{"compound": "trigonal Al3As2Sb", "space_group": "P3m1, No. 156", "method": "DFT (r2SCAN)", "lowest zone-centre optic mode frequency (negative when imaginary) [cm^-1]": 57.38, "average lattice thermal conductivity at 300 K [W/m·K]": 47.35, "lattice thermal conductivity perpendicular to the c axis at 300 K [W/m·K]": 53.65, "c-axis lattice thermal conductivity at 300 K [W/m·K]": 34.74, "average κL at 300 K (isotopically pure) [W/m·K]": 48.19}
{"compound": "tetragonal ScRhPt2 intermetallic", "space_group": "P4/mmm, No. 123", "system": "+2% uniaxial strain along [100]", "method": "HISS", "lowest zone-centre optic mode frequency (negative when imaginary) [cm^-1]": 124.7}
{"compound": "cubic In3Ga intermetallic", "space_group": "Pm-3m, No. 221", "method": "PET-OMAD-S (machine-learned potential)", "lowest zone-centre optic mode frequency (negative when imaginary) [cm^-1]": 49.57}
{"compound": "tetragonal Cu2CaSiS4", "space_group": "I-42m, No. 121", "method": "PET-MAD-S 1.6 (machine-learned potential)", "lowest zone-centre optic mode frequency (negative when imaginary) [cm^-1]": 64.32}
{"compound": "monoclinic CdAg2SiS3Te", "space_group": "Cm, No. 8", "method": "DFT (r2SCAN)", "lowest zone-centre optic mode frequency (negative when imaginary) [cm^-1]": 35.95}
{"compound": "rhombohedral Ti4MnSe8 (titanium manganese selenide)", "space_group": "R-3m, No. 166", "method": "PET-OMat-S (machine-learned potential)", "lowest zone-centre optic mode frequency (negative when imaginary) [cm^-1]": 48.77}
{"compound": "chalcopyrite AlCuS2", "system": "-3% biaxial strain in the (110) plane", "method": "DFT (r2SCAN)", "lowest zone-centre optic mode frequency (negative when imaginary) [cm^-1]": 76.14}
{"compound": "orthorhombic Pb2HfSnO6 (lead hafnium tin oxide)", "space_group": "Imm2, No. 44", "system": "on the lattice of Pb2HfTiO6", "method": "DFT (PBEsol)", "lowest zone-centre optic mode frequency (negative when imaginary) [cm^-1]": -68.59, "orientationally averaged electronic relative permittivity εr,∞": 5.958, "n∞ (orientational average)": 2.441}
{"compound": "trigonal In6NP4As", "space_group": "P3m1, No. 156", "system": "at 1 GPa", "method": "PET-OMat-S (machine-learned potential)", "lowest zone-centre optic mode frequency (negative when imaginary) [cm^-1]": 29.92}
{"compound": "orthorhombic HfMo2N (hafnium molybdenum nitride)", "space_group": "Cmmm, No. 65", "method": "HSE03", "lowest zone-centre optic mode frequency (negative when imaginary) [cm^-1]": 103.6}
{"compound": "trigonal AlGa3AsSb3", "space_group": "P3m1, No. 156", "system": "-3% uniaxial strain along [11-20]", "method": "DFT (r2SCAN)", "lowest zone-centre optic mode frequency (negative when imaginary) [cm^-1]": 39.31}
{"compound": "Li3BN2", "space_group": "P42/mnm", "system": "at 5 GPa", "method": "SOGGA", "lowest zone-centre optic mode frequency (negative when imaginary) [cm^-1]": 111.9}
{"compound": "Ti2RhZn", "space_group": "Fm-3m", "method": "PET-OMAD-S (machine-learned potential)", "lowest zone-centre optic mode frequency (negative when imaginary) [cm^-1]": 69.31}
{"compound": "Gd3RbTl2S6", "space_group": "C2/m", "method": "hybrid DFT (HSE06)", "lowest zone-centre optic mode frequency (negative when imaginary) [cm^-1]": 15.38}
{"compound": "D022 Ni3Ta", "system": "-2.4% biaxial strain in the (100) plane", "method": "DFT (r2SCAN)", "lowest zone-centre optic mode frequency (negative when imaginary) [cm^-1]": 176.4}
{"compound": "orthorhombic BaSrCu3O5 (barium strontium copper oxide)", "space_group": "Amm2, No. 38", "method": "DFT (PBEsol)", "lowest zone-centre optic mode frequency (negative when imaginary) [cm^-1]": 41.12}